| crystal | space group | functional | result |
|---|---|---|---|
| BaGeAs2O8 | C2/m | r2SCAN | electron DOS mass m_de 0.48 m_0; CB effective density of states at 300 K 8.3e+18 per cm³; energy separation between the two lowest conduction bands 1.97 eV; hole effective mass m_p* 2.6 m_0; hole DOS effective mass 5.1 m_0; N_V (300 K) 2.9e+20 per cm³ |
| BaAg2GeSe2S2 | C2 | r2SCAN+rVV10 | electron DOS mass m_de 0.20 m_0; CB effective density of states at 300 K 2.3e+18 per cm³; energy separation between the two lowest conduction bands 2.04 eV; hole effective mass m_p* 0.50 m_0; hole DOS effective mass 0.51 m_0; N_V (300 K) 9.2e+18 per cm³ |
| LiCaBi | Pnma | r2SCAN+rVV10 | electron DOS mass m_de 1.3 m_0; CB effective density of states at 300 K 3.9e+19 per cm³; energy separation between the two lowest conduction bands 0.00 eV; hole effective mass m_p* 0.24 m_0; hole DOS effective mass 0.31 m_0; N_V (300 K) 4.3e+18 per cm³ |
| Sr6SnO8 | Fm-3m | r2SCAN | electron DOS mass m_de 0.40 m_0; CB effective density of states at 300 K 6.4e+18 per cm³; energy separation between the two lowest conduction bands 1.63 eV; hole effective mass m_p* 1.6 m_0; hole DOS effective mass 7.6 m_0; N_V (300 K) 5.3e+20 per cm³ |
| CaLa2PdO6 | P21/c | r2SCAN | electron DOS mass m_de 5.0 m_0; CB effective density of states at 300 K 2.8e+20 per cm³; energy separation between the two lowest conduction bands 0.00 eV; hole effective mass m_p* 3.5 m_0; hole DOS effective mass 8.8 m_0; N_V (300 K) 6.5e+20 per cm³ |
| Ag2TeS3 | Cmc21 | r2SCAN+rVV10 | electron DOS mass m_de 2.3 m_0; CB effective density of states at 300 K 9e+19 per cm³; energy separation between the two lowest conduction bands 0.00 eV; hole effective mass m_p* 1.5 m_0; hole DOS effective mass 2.4 m_0; N_V (300 K) 9.3e+19 per cm³ |
| trichlorotriamminerhodium(III) | P21/m | r2SCAN+rVV10 | electron DOS mass m_de 7.9 m_0; CB effective density of states at 300 K 5.6e+20 per cm³; energy separation between the two lowest conduction bands 0.00 eV; hole effective mass m_p* 5.0 m_0; hole DOS effective mass 6.8 m_0; N_V (300 K) 4.5e+20 per cm³ |
| NpCu2Cs2Te4 | C2/m | r2SCAN+rVV10 | electron DOS mass m_de 3.0 m_0; CB effective density of states at 300 K 1.3e+20 per cm³; spacing of the two lowest conduction bands in the spin channel of the CBM 0.05 eV; hole effective mass m_p* 1.0 m_0; hole DOS effective mass 3.2 m_0; N_V (300 K) 1.4e+20 per cm³ |
| NpLi6RbO6 | R-3m | r2SCAN | electron DOS mass m_de 13 m_0; CB effective density of states at 300 K 1.2e+21 per cm³; spacing of the two lowest conduction bands in the spin channel of the CBM 0.00 eV; opposite-spin CB edge relative to the overall CB minimum 0.49 eV; hole effective mass m_p* 19 m_0; hole DOS effective mass 7.4 m_0 |
| NiZnSi2O6 | C2/c | r2SCAN+U | electron DOS mass m_de 0.49 m_0; CB effective density of states at 300 K 8.6e+18 per cm³; spacing of the two lowest conduction bands in the spin channel of the CBM 0.22 eV; hole effective mass m_p* 6.3 m_0; hole DOS effective mass 7.0 m_0; N_V (300 K) 4.7e+20 per cm³ |
| Ag3NSeO3 | R3c | r2SCAN | electron DOS mass m_de 0.47 m_0; CB effective density of states at 300 K 8.1e+18 per cm³; energy separation between the two lowest conduction bands 2.98 eV; hole effective mass m_p* 2.3 m_0; hole DOS effective mass 5.7 m_0; N_V (300 K) 3.4e+20 per cm³ |
| C7H20ClO2PSi2 | P-1 | r2SCAN+rVV10 | electron DOS mass m_de 0.73 m_0; CB effective density of states at 300 K 1.6e+19 per cm³; energy separation between the two lowest conduction bands 0.21 eV; hole effective mass m_p* 7.0 m_0; hole DOS effective mass 9.4 m_0; N_V (300 K) 7.2e+20 per cm³ |
| Ta2InBiO8 | P-1 | r2SCAN | electron DOS mass m_de 5.8 m_0; CB effective density of states at 300 K 3.5e+20 per cm³; energy separation between the two lowest conduction bands 0.05 eV; hole effective mass m_p* 6.1 m_0; hole DOS effective mass 10 m_0; N_V (300 K) 7.9e+20 per cm³ |
| CuBaH3 | Cmc21 | r2SCAN | electron DOS mass m_de 1.8 m_0; CB effective density of states at 300 K 6e+19 per cm³; energy separation between the two lowest conduction bands 0.08 eV; hole effective mass m_p* 0.86 m_0; hole DOS effective mass 1.4 m_0; N_V (300 K) 4.2e+19 per cm³ |
| V3MnLi4O8 | C2/m | r2SCAN+U | electron DOS mass m_de 6.7 m_0; CB effective density of states at 300 K 4.4e+20 per cm³; spacing of the two lowest conduction bands in the spin channel of the CBM 0.44 eV; opposite-spin CB edge relative to the overall CB minimum 0.16 eV; hole effective mass m_p* 3.8 m_0; hole DOS effective mass 3.2 m_0 |
| CsRbHgBr4 | P21/m | r2SCAN+rVV10 | electron DOS mass m_de 0.52 m_0; CB effective density of states at 300 K 9.4e+18 per cm³; energy separation between the two lowest conduction bands 0.57 eV; hole effective mass m_p* 1.1 m_0; hole DOS effective mass 2.5 m_0; N_V (300 K) 9.8e+19 per cm³ |
| NiCaO3 | P63/mmc | r2SCAN+U | electron DOS mass m_de 4.7 m_0; CB effective density of states at 300 K 2.5e+20 per cm³; energy separation between the two lowest conduction bands 0.00 eV; hole effective mass m_p* 1.5 m_0; hole DOS effective mass 1.6 m_0; N_V (300 K) 5.2e+19 per cm³ |
| Ta3NpK4O12 | Im-3m | r2SCAN | electron DOS mass m_de 11 m_0; CB effective density of states at 300 K 8.9e+20 per cm³; spacing of the two lowest conduction bands in the spin channel of the CBM 0.00 eV; opposite-spin CB edge relative to the overall CB minimum 0.39 eV; hole effective mass m_p* 6.3 m_0; hole DOS effective mass 4.5 m_0 |
| C24H32FeN2O10 | P-1 | r2SCAN+rVV10 | electron DOS mass m_de 2.1 m_0; CB effective density of states at 300 K 7.9e+19 per cm³; spacing of the two lowest conduction bands in the spin channel of the CBM 0.24 eV; opposite-spin CB edge relative to the overall CB minimum 0.07 eV; hole effective mass m_p* 21 m_0; hole DOS effective mass 7.5 m_0 |
| YbB2O4Cl | P-1 | r2SCAN | electron DOS mass m_de 12 m_0; CB effective density of states at 300 K 1e+21 per cm³; spacing of the two lowest conduction bands in the spin channel of the CBM 0.00 eV; hole effective mass m_p* 3.2 m_0; hole DOS effective mass 6.0 m_0; N_V (300 K) 3.7e+20 per cm³ |
| ZrSmF7 | P21 | r2SCAN | electron DOS mass m_de 5.3 m_0; CB effective density of states at 300 K 3.1e+20 per cm³; energy separation between the two lowest conduction bands 0.00 eV; hole effective mass m_p* 23 m_0; hole DOS effective mass 17 m_0; N_V (300 K) 1.8e+21 per cm³ |
| CeFrCl5 | Immm | r2SCAN+U | electron DOS mass m_de 41 m_0; CB effective density of states at 300 K 6.6e+21 per cm³; energy separation between the two lowest conduction bands 0.00 eV; hole effective mass m_p* 5.5 m_0; hole DOS effective mass 8.7 m_0; N_V (300 K) 6.4e+20 per cm³ |
| Cs4Sb2S5 | Cm | r2SCAN+rVV10 | electron DOS mass m_de 2.6 m_0; CB effective density of states at 300 K 1.1e+20 per cm³; energy separation between the two lowest conduction bands 0.26 eV; hole effective mass m_p* 3.6 m_0; hole DOS effective mass 3.3 m_0; N_V (300 K) 1.5e+20 per cm³ |
| WTl3Br2Cl6 | P-1 | r2SCAN+U+rVV10 | electron DOS mass m_de 0.94 m_0; CB effective density of states at 300 K 2.3e+19 per cm³; spacing of the two lowest conduction bands in the spin channel of the CBM 0.08 eV; opposite-spin CB edge relative to the overall CB minimum 0.71 eV; hole effective mass m_p* 0.94 m_0; hole DOS effective mass 1.0 m_0 |
| Ba4RhO6 | R-3c | r2SCAN | electron DOS mass m_de 12 m_0; CB effective density of states at 300 K 1e+21 per cm³; spacing of the two lowest conduction bands in the spin channel of the CBM 0.00 eV; hole effective mass m_p* 2.8 m_0; hole DOS effective mass 2.9 m_0; N_V (300 K) 1.2e+20 per cm³ |
| manganese orthostannate | Pbam | r2SCAN+U | electron DOS mass m_de 0.29 m_0; CB effective density of states at 300 K 3.9e+18 per cm³; spacing of the two lowest conduction bands in the spin channel of the CBM 1.97 eV; hole effective mass m_p* 1.9 m_0; hole DOS effective mass 4.6 m_0; N_V (300 K) 2.5e+20 per cm³ |
| C18H22CuN4O6 | P-1 | r2SCAN+rVV10 | electron DOS mass m_de 12 m_0; CB effective density of states at 300 K 1.1e+21 per cm³; spacing of the two lowest conduction bands in the spin channel of the CBM 0.85 eV; opposite-spin CB edge relative to the overall CB minimum 0.86 eV; hole DOS effective mass 13 m_0; N_V (300 K) 1.2e+21 per cm³ |
| pyrochlore Mn2Lu2O7 | - | r2SCAN+U | electron DOS mass m_de 1.0 m_0; CB effective density of states at 300 K 2.5e+19 per cm³; spacing of the two lowest conduction bands in the spin channel of the CBM 0.00 eV; opposite-spin CB edge relative to the overall CB minimum 1.22 eV; hole effective mass m_p* 1.6 m_0; hole DOS effective mass 4.4 m_0 |
| OsHgLa2O8 | C2/m | r2SCAN | electron DOS mass m_de 2.4 m_0; CB effective density of states at 300 K 9.5e+19 per cm³; energy separation between the two lowest conduction bands 0.27 eV; hole effective mass m_p* 3.4 m_0; hole DOS effective mass 3.9 m_0; N_V (300 K) 1.9e+20 per cm³ |
| Ba3Te4O11 | P-1 | r2SCAN | electron DOS mass m_de 3.5 m_0; CB effective density of states at 300 K 1.7e+20 per cm³; energy separation between the two lowest conduction bands 0.18 eV; hole effective mass m_p* 10 m_0; hole DOS effective mass 11 m_0; N_V (300 K) 8.6e+20 per cm³ |
| 2H-chromium diselenide | - | r2SCAN+rVV10 | electron DOS mass m_de 3.0 m_0; CB effective density of states at 300 K 1.3e+20 per cm³; spacing of the two lowest conduction bands in the spin channel of the CBM 0.00 eV; hole effective mass m_p* 1.1 m_0; hole DOS effective mass 2.8 m_0; N_V (300 K) 1.2e+20 per cm³ |
| MgInMoF6 | P-31c | r2SCAN+U | electron DOS mass m_de 1.4 m_0; CB effective density of states at 300 K 4.4e+19 per cm³; spacing of the two lowest conduction bands in the spin channel of the CBM 0.16 eV; opposite-spin CB edge relative to the overall CB minimum 0.17 eV; hole effective mass m_p* 2.5 m_0; hole DOS effective mass 2.4 m_0 |